Task: estimate the DFT (PBEsol) result for Y4HfZrAs5P in Cm.
Answer: density of states within about 0.4 eV of the Fermi energy 0.294 states/eV per atom and E_mix (ref. Y4Hf2As5P and Y4Zr2As5P, both Cm) -0.217 meV atom⁻¹

Task: estimate the vdW-DF-cx result for γ′-TaCo3.
Answer: density of states within about 0.4 eV of the Fermi energy 1.080 states/eV per atom

Task: estimate the r2SCAN meta-GGA result for a neutral C interstitial in Hf6CN in P-31c (32-atom cell).
Answer: density of states within about 0.4 eV of the Fermi energy 0.659 states/eV per atom

Task: estimate the HSE06 hybrid DFT result for BaZn2P2 in Fmmm.
Answer: density of states within about 0.4 eV of the Fermi energy 0.269 states/eV per atom

Task: estimate the r2SCAN meta-GGA result for TiCoIrAl in P4222.
Answer: density of states within about 0.4 eV of the Fermi energy 0.307 states/eV per atom, spin polarization near the Fermi level 74.52 %, Hill shear modulus 101.8 GPa, Hill-averaged Young's modulus 261.0 GPa, c11 298.4 GPa and c12 151.0 GPa

Q: What does DFT (PBEsol) give for a neutral Si-on-Mo antisite (Si_Mo) (14-fold site) in Mo3Si4 in I4/mmm (cell size N_atoms = 35)?
A: The density of states within about 0.4 eV of the Fermi energy is 0.266 states/eV per atom.

Q: What does DFT (PBEsol) give for TaTi7Ru6Cu2 in Pmmm (middle dopant pair)?
A: The density of states within about 0.4 eV of the Fermi energy is 0.556 states/eV per atom and the pair interaction energy E_int (negative values indicate attraction) is 0.003 eV.

Q: What does r2SCAN meta-GGA give for RuPd2PtGe2 in P-4m2?
A: The density of states within about 0.4 eV of the Fermi energy is 0.666 states/eV per atom and the highest Γ-point phonon frequency of the simulation cell is 293.3 cm⁻¹.

Task: estimate the WC result for NbCo6Ag5 in Cmmm.
Answer: density of states within about 0.4 eV of the Fermi energy 1.227 states/eV per atom, spin polarization near the Fermi level -67.75 % and largest local magnetic moment (spin contribution) 1.331 μB

Task: estimate the DFT (PBEsol) result for Y2Pt in Pnma.
Answer: density of states within about 0.4 eV of the Fermi energy 0.927 states/eV per atom

Task: estimate the HSE06 hybrid DFT result for Pt4SiGe in Imma.
Answer: density of states within about 0.4 eV of the Fermi energy 0.199 states/eV per atom

Task: estimate the MN12-SX result for Pt5SSe8Te in P3m1 (+2% (0001) biaxial strain).
Answer: density of states within about 0.4 eV of the Fermi energy 0.225 states/eV per atom